At the r²SCAN with HSE06 band edges level, Nb on Cu's site in sulvanite Cu3NbS4 in P-43m shows a zero-phonon line (ZPL) for electron capture at q = +1 of 1.35 eV, a Franck–Condon shift for electron capture at charge +1 of 0.04 eV, a PL peak position for radiative electron capture by the +1 charge state of 1.31 eV and an emission linewidth at 300 K for electron capture by the +1 charge state of 0.10 eV.
According to r²SCAN+rVV10 with HSE06 band edges, Na on Sr's site in rock-salt SrS in Fm-3m (remark: further charges may be stable) has a zero-phonon line (ZPL) for electron capture at q = 0 of 2.94 eV, a Franck–Condon shift for electron capture at charge 0 of 0.48 eV, a mean energy of the phonons coupled to electron capture by a center of charge 0 of 24 meV, a lower-bound Huang-Rhys factor for capture of an electron by the defect with charge 0 of 19.8, a classical electron capture barrier for charge state 0 of 3.12 eV and a PL peak position for radiative electron capture by the 0 charge state of 2.45 eV.
At the r²SCAN+rVV10 with HSE06 band edges level, aluminum-site chromium in tetragonal Al2TeSe2 in I41md shows a zero-phonon line (ZPL) for electron capture at q = 0 of 1.92 eV, a Franck–Condon shift for electron capture at charge 0 of 0.35 eV, a mean energy of the phonons coupled to electron capture by a center of charge 0 of 30 meV, a lower-bound Huang-Rhys factor for capture of an electron by the defect with charge 0 of 11.8, a classical electron capture barrier for charge state 0 of 1.75 eV and a PL peak position for radiative electron capture by the 0 charge state of 1.57 eV.
At the r²SCAN+rVV10 with HSE06 band edges level, a native chlorine interstitial in rhombohedral ScLiCs2Cl6 in R-3m shows a zero-phonon line (ZPL) for electron capture at q = 0 of 3.47 eV, a Franck–Condon shift for electron capture at charge 0 of 1.39 eV, a mean energy of the phonons coupled to electron capture by a center of charge 0 of 30 meV, a lower-bound Huang-Rhys factor for capture of an electron by the defect with charge 0 of 45.5, a classical electron capture barrier for charge state 0 of 0.79 eV and a PL peak position for radiative electron capture by the 0 charge state of 2.09 eV.
According to r²SCAN with HSE06 band edges, interstitial Ir in Ir2S3 in Pbcn has a zero-phonon line (ZPL) for electron capture at q = +1 of 1.09 eV, a Franck–Condon shift for electron capture at charge +1 of 0.32 eV, a mean energy of the phonons coupled to electron capture by a center of charge +1 of 15 meV, a classical electron capture barrier for charge state +1 of 0.47 eV, a PL peak position for radiative electron capture by the +1 charge state of 0.77 eV and an emission linewidth at 300 K for electron capture by the +1 charge state of 0.31 eV.
According to r²SCAN+rVV10 with HSE06 band edges, an antimony-on-aluminum antisite defect in tetragonal ordered In0.75Al0.25Sb in I-42m has a zero-phonon line (ZPL) for electron capture at q = +2 of 0.49 eV, a Franck–Condon shift for electron capture at charge +2 of 0.11 eV, a mean energy of the phonons coupled to electron capture by a center of charge +2 of 17 meV, a lower-bound Huang-Rhys factor for capture of an electron by the defect with charge +2 of 6.7, a classical electron capture barrier for charge state +2 of 0.33 eV and a PL peak position for radiative electron capture by the +2 charge state of 0.38 eV.
According to r²SCAN with HSE06 band edges, a strontium-on-indium antisite defect in double perovskite NbInSr2O6 in P21/c (remark: further charges may be stable) has a zero-phonon line (ZPL) for electron capture at q = 0 of 4.21 eV, a Franck–Condon shift for electron capture at charge 0 of 1.49 eV, a mean energy of the phonons coupled to electron capture by a center of charge 0 of 54 meV, a lower-bound Huang-Rhys factor for capture of an electron by the defect with charge 0 of 27.5, a classical electron capture barrier for charge state 0 of 1.25 eV and a PL peak position for radiative electron capture by the 0 charge state of 2.72 eV.
According to r²SCAN with HSE06 band edges, Cl on O's site in AlTaO4 in C2/m (site 4i at 0.14 0 0.03) (remark: further charges may be stable) has a zero-phonon line (ZPL) for hole capture at q = 0 of 4.80 eV, a lattice reorganization energy λ (h⁺ capture, initial q = 0) of 0.72 eV, a mean phonon energy Eph for capture of a hole by the 0 charge state of 94 meV, a classical barrier ΔEb for non-radiative hole capture in the 0 charge state of 5.74 eV, an emission peak energy for radiative hole capture in charge state 0 of 4.07 eV and a luminescence band width at 300 K for capture of a hole by the defect with charge 0 of 0.63 eV.
At the r²SCAN with HSE06 band edges level, tantalum-site manganese in tetragonal TaNdNaKO5 in P4/nmm (remark: further charges may be stable) shows a zero-phonon line (ZPL) for electron capture at q = 0 of 2.94 eV, a Franck–Condon shift for electron capture at charge 0 of 1.20 eV, a mean energy of the phonons coupled to electron capture by a center of charge 0 of 72 meV, a lower-bound Huang-Rhys factor for capture of an electron by the defect with charge 0 of 16.7, a classical electron capture barrier for charge state 0 of 0.64 eV and a PL peak position for radiative electron capture by the 0 charge state of 1.75 eV.
At the r²SCAN with HSE06 band edges level, silicon-site arsenic in moganite (SiO2) (Wyckoff position 8f (0.17, 0.25, 0.15)) shows a zero-phonon line (ZPL) for hole capture at q = 0 of 4.23 eV, a lattice reorganization energy λ (h⁺ capture, initial q = 0) of 2.36 eV, a mean phonon energy Eph for capture of a hole by the 0 charge state of 63 meV, a S (Huang–Rhys, lower bound) for h⁺ capture at q = 0 of 37.4, a classical barrier ΔEb for non-radiative hole capture in the 0 charge state of 0.37 eV and an emission peak energy for radiative hole capture in charge state 0 of 1.87 eV.
According to r²SCAN+rVV10 with HSE06 band edges, N on P's site in Sr3P4 in Fdd2 (site 16b at 0.09 0.17 0.99) has a zero-phonon line (ZPL) for electron capture at q = +1 of 1.03 eV, a Franck–Condon shift for electron capture at charge +1 of 0.38 eV, a mean energy of the phonons coupled to electron capture by a center of charge +1 of 37 meV, a lower-bound Huang-Rhys factor for capture of an electron by the defect with charge +1 of 10.1, a classical electron capture barrier for charge state +1 of 0.28 eV and a PL peak position for radiative electron capture by the +1 charge state of 0.65 eV.
At the HSE06 level, an oxygen-site vacancy in orthorhombic perovskite ZrSrO3 in Pnma (Wyckoff site 4c, atomic coordinates 0.48, 0.25, 0.57) (remark: further charges may be stable) shows a zero-phonon line (ZPL) for hole capture at q = +1 of 3.60 eV, a lattice reorganization energy λ (h⁺ capture, initial q = +1) of 1.02 eV, a mean phonon energy Eph for capture of a hole by the +1 charge state of 56 meV, a S (Huang–Rhys, lower bound) for h⁺ capture at q = +1 of 18.4, a classical barrier ΔEb for non-radiative hole capture in the +1 charge state of 1.63 eV and an emission peak energy for radiative hole capture in charge state +1 of 2.58 eV.
According to r²SCAN with HSE06 band edges, strontium-site sodium in strontianite (SrCO3) in Pnma (remark: further charges may be stable) has a zero-phonon line (ZPL) for electron capture at q = 0 of 4.77 eV, a Franck–Condon shift for electron capture at charge 0 of 1.14 eV, a mean energy of the phonons coupled to electron capture by a center of charge 0 of 66 meV, a lower-bound Huang-Rhys factor for capture of an electron by the defect with charge 0 of 17.3, a classical electron capture barrier for charge state 0 of 2.89 eV and a PL peak position for radiative electron capture by the 0 charge state of 3.63 eV.
At the r²SCAN with HSE06 band edges level, an oxygen-site vacancy in monoclinic WCaSr2O6 in P21/c (site multiplicity 4, Wyckoff letter e, coordinates 0.27 0.73 0.45) (remark: further charges may be stable) shows a zero-phonon line (ZPL) for hole capture at q = +1 of 3.57 eV and a mean phonon energy Eph for capture of a hole by the +1 charge state of 52 meV.
According to DD-RSH-CAM, a sulfur-site vacancy in rhombohedral MoS2 (at (0, 0, 0.42), Wyckoff 3a) has a zero-phonon line (ZPL) for hole capture at q = -1 of 0.76 eV, a lattice reorganization energy λ (h⁺ capture, initial q = -1) of 0.10 eV, a mean phonon energy Eph for capture of a hole by the -1 charge state of 27 meV, a S (Huang–Rhys, lower bound) for h⁺ capture at q = -1 of 3.6, a classical barrier ΔEb for non-radiative hole capture in the -1 charge state of 1.10 eV and an emission peak energy for radiative hole capture in charge state -1 of 0.66 eV.
According to r²SCAN with HSE06 band edges, Zn vacancy in Zn3BeO4 in Pmn21 (site 2a at 0 0.15 0) has a zero-phonon line (ZPL) for electron capture at q = -1 of 1.81 eV, a Franck–Condon shift for electron capture at charge -1 of 0.78 eV, a mean energy of the phonons coupled to electron capture by a center of charge -1 of 71 meV, a lower-bound Huang-Rhys factor for capture of an electron by the defect with charge -1 of 11.0, a classical electron capture barrier for charge state -1 of 0.34 eV and a PL peak position for radiative electron capture by the -1 charge state of 1.03 eV.